Mg6Nb5O17(PO4) (#7) was studied in r2SCANh, where its volume of the conventional unit cell equals 854.7 Å³, its number of atoms in the cell equals 66 and its volume per atom equals 12.95 Å³. Within SCAN, MgTiZr2C (#123) is found to have a volume of the conventional unit cell of 89.54 Å³, a number of formula units Z of 1 and a volume per atom of 17.91 Å³. Within HSE06, Pd6AuAl2 (#69) is found to have a volume of the conventional unit cell of 537.6 Å³ and a number of atoms in the cell of 36. anti-PbCl2-type rubidium telluride was studied in r²SCAN, where its volume of the conventional unit cell (Z = 4) equals 559.4 Å³ and its volume per atom equals 46.61 Å³. Within PET-OMAD-S (machine-learned potential), Cd2AgZn (Fm-3m) is found to have a volume of the conventional unit cell (16 atoms) of 283.8 Å³ and a volume per atom of 17.74 Å³. Within PET-MAD-S 1.6 (machine-learned potential), PdGa (#62) is found to have a volume of the conventional unit cell (8 atoms) of 122.4 Å³ and a volume per atom of 15.30 Å³. Within r²SCAN, PbZr(PO4)2 (#119) is found to have a volume of the conventional unit cell (24 atoms) of 294.2 Å³. KNaMg2F6 (#225) was studied in HSE06, where its volume of the conventional unit cell (40 atoms) equals 496.4 Å³. Within LDA, hafnium trisulfide (#11) is found to have a volume of the conventional unit cell (8 atoms) of 153.3 Å³. Within PET-OMAD-S (machine-learned potential), TiNbC2 (P4/mmm) is found to have a volume of the conventional unit cell (Z = 1) of 41.96 Å³. Within r²SCAN, Pt5Ge2 (#15) is found to have a volume of the conventional unit cell (Z = 4) of 444.9 Å³. Ni2Pt (#164) was studied in EAM (force field), where its volume of the conventional unit cell (3 atoms) equals 36.11 Å³.